DFT results

DFT-r2SCAN run on BiO6SbV (C2/c, no. 15), 121Sb Mössbauer spectrum finished: isomer shift against InSb (Sb) = 7.57 mm/s, quadrupole coupling (Sb) = 3.59 mm/s, field gradient Vzz (Sb) = -8.18 ×10²¹ V/m², field gradient's asymmetry (Sb) = 0.61
r2SCAN+rVV10 run on AgSb (Cmcm, no. 63), 121Sb Mössbauer spectrum finished: isomer shift against InSb (Sb) = -2.80 mm/s, quadrupole coupling (Sb) = -2.77 mm/s, field gradient Vzz (Sb) = 6.32 ×10²¹ V/m², field gradient's asymmetry (Sb) = 0.50
DFT-r2SCAN run on InSb2Zr6 (P-62m, no. 189), 121Sb Mössbauer spectrum finished: isomer shift against InSb (Sb) = 2.22 mm/s, quadrupole coupling (Sb) = -2.36 mm/s, field gradient Vzz (Sb) = 5.38 ×10²¹ V/m², field gradient's asymmetry (Sb) = 0.00
DFT-r2SCAN run on AgBa3O6Sb (R-3c, no. 167), 121Sb Mössbauer spectrum finished: isomer shift against InSb (Sb) = 7.46 mm/s, quadrupole coupling (Sb) = -0.34 mm/s, field gradient Vzz (Sb) = 0.78 ×10²¹ V/m², field gradient's asymmetry (Sb) = 0.00
r2SCAN+rVV10 run on PdSb2Y5 (Pnma, no. 62), 121Sb Mössbauer spectrum finished: isomer shift against InSb (Sb) = 1.76 mm/s, quadrupole coupling (Sb) = 2.49 mm/s, field gradient Vzz (Sb) = -5.67 ×10²¹ V/m², field gradient's asymmetry (Sb) = 0.86
DFT-r2SCAN run on CrLi4O12Po2Sb (P1, no. 1), 121Sb Mössbauer spectrum finished: isomer shift against InSb (Sb) = 7.71 mm/s, quadrupole coupling (Sb) = 3.94 mm/s, field gradient Vzz (Sb) = -9.00 ×10²¹ V/m², field gradient's asymmetry (Sb) = 0.07
DFT-r2SCAN run on PtSSb (Pca21, no. 29), 121Sb Mössbauer spectrum finished: isomer shift against InSb (Sb) = -0.89 mm/s, quadrupole coupling (Sb) = -10.99 mm/s, field gradient Vzz (Sb) = 25.1 ×10²¹ V/m², field gradient's asymmetry (Sb) = 0.33